First-principles data

Calculations on a neutral niobium monovacancy (5-fold site) in Nb6Si5 (space group C2/c) (44-atom simulation cell) with HSE yield a density of states within about 0.4 eV of the Fermi energy of 0.406 states/eV per atom. With r²SCAN, we obtain for Pt5CuAg2 (space group I4/mmm) a Fermi-level density of states g(EF) in the presence of SOC of 0.89 per eV per atom. Calculations on ordered NiSi0.5Ge0.5 (space group Fm-3m) with DFT-LDA yield a volume per atom of 11 A^3/atom. With r²SCAN, we obtain for Li2GdDyF8 (space group I-4) (remark: 4f levels left out) a formation energy relative to the convex hull of 2 meV atom⁻¹, a theoretical density of 5.55 g cm⁻³ and a total magnetic moment without the Dy 4f contribution of 7 μB per formula unit. With r²SCAN+rVV10, we obtain for TbSeBr (space group Pmmn) (remark: 4f moments left out) a magnetic moment of 0.0 Bohr magnetons per atom. With r²SCAN, we obtain for La3Au2Ga9 (space group Immm) an unscreened Drude plasma energy of 3.89 eV, a minimum Drude plasma frequency over polarization directions of 3.34 eV, an energy of the lowest plasmon mode of 13.53 eV, a −ε1/ε2 at 633 nm of 0.09, a solar-weighted absorptance of an optically thick sample of 37 % and a visible light transmission (VLT) through a 10 nm film of 17 %. With r²SCAN+rVV10, we obtain for Pb(001)/Al-ended 211 MAX-structured Nb2AlC(0001) an ideal work of separation of 1.49 J m-2, a Wad (capped at 2γ_metal) of 0.933 J m-2, a contact angle (CA) of 0 deg and an interface spacing of 2.50 angstrom. Calculations on Pr3CCl5 (space group C2/c) with r²SCAN+rVV10 yield a volume per atom of 26 A^3/atom. With r²SCAN+rVV10, we obtain for BaGeS2 (space group Pmc21) a bulk modulus divided by modulus of rigidity of 1.75, a longitudinal sound velocity of 4.24 km/s, a transverse sound velocity of 2.42 km/s, a mean sound speed of 2.69 km/s, a Debye temperature TD of 270 K and an amorphous limit of the lattice thermal conductivity of 0.58 W/mK. Calculations on Pb2SnTiO6 (space group R3m) with r²SCAN (remark: doubtful) yield a mean nearest-neighbor separation of 2.079 angstrom and a minimum nearest-neighbour distance for Pb of 2.476 angstrom. Calculations on V2Co3Ru (space group Cmmm) with r²SCAN yield a mean atoms-in-molecules (AIM) basin volume for V of 9.7 Å³, a mean atoms-in-molecules (AIM) basin volume for Co of 12.2 Å³ and a mean atoms-in-molecules (AIM) basin volume for Ru of 15.4 Å³. With r²SCAN, we obtain for ZrPd7As2 (space group I4/mmm) a C11 of 209 GPa, a C12 of 132 GPa, a C13 of 142 GPa, a C33 of 191 GPa, a C44 of 63.3 GPa and a C66 of 40.3 GPa. Calculations on Sc5Zn24 (space group I-43m) with r²SCAN yield a lightness in the CIE L*a*b* color space of 81, a CIELAB a* (+ red, − green) of 2, a colour coordinate b* of -3 and a metric chroma C*ab of 3. With r²SCAN, we obtain for Y2IrSi (space group P21/m) an Y 4d partial density of states at the Fermi level per eV per Y atom of 0.60, an Ir 5d partial density of states at the Fermi level per eV per Ir atom of 0.38 and a Si 3p partial density of states at the Fermi level per eV per Si atom of 0.50. With r²SCAN with the coupling to phonons, we obtain for ScMgRuH6 (space group F-43m) (spin-orbit: if heavy) a γ (r2SCAN, with SOC correction if any) of 16.31 mJ/(mol K²). Calculations on KYCu2O4 (space group P4/mmm) (T = 600 K) with r²SCAN yield a 100 × F_cubic/F_harmonic at classical thermal displacements of 27, a percentage contribution of four-phonon processes to the scattering of heat-carrying phonons of 14 and a percent of lattice heat conduction due to interband phonon tunneling of 9.